DFT results

crystal	symmetry	system	theory	calculated direct gap Eg,dir [eV]
C32H16B2Co2O8	P-1, #2	+2.4% [100] uniaxial strain	HSE06 hybrid DFT	2.735